Calculated properties

Crystal & Space group & Case & Functional & Result & observed \\
\hline
Ga$_5$Ir$_6$Mn & Cmmm, No. 65 & - & DFT-r2SCAN & calculated SOC-corrected band gap 0.00 eV & - \\
Sc$_{0.25}$Ga$_{0.75}$TaO$_4$ & P2/c, No. 13 & random mixed crystal & DFT-HSE06 & calculated SOC-corrected band gap 5.20 eV; calculated min. direct gap 5.50 eV; calculated bowing constant of the band gap 0.88 eV & - \\
AuIr$_4$Ta$_5$ & P4/mmm, No. 123 & - & DFT-r2SCAN & calculated SOC-corrected band gap 0.00 eV & - \\
BiSn$_2$Ga & I-42d, No. 122 & - & DFT-HSE06 & calculated SOC-corrected band gap 0.00 eV & - \\
BiSc$_4$AsSe$_2$ & P2/m, No. 10 & - & DFT-r2SCAN & calculated SOC-corrected band gap 0.00 eV & - \\
CuBr & F-43m & - & r2SCAN+rVV10 & calculated SOC-corrected band gap 0.85 eV & band gap = 2.91 eV (zinc blende, 300 K) \\
CaHf15O31 & P1 & - & DFT-HSE06 & calculated SOC-corrected band gap 4.90 eV & - \\
BiY$_6$Se$_5$ & C2/m, No. 12 & - & r2SCAN+rVV10 & calculated SOC-corrected band gap 0.00 eV & - \\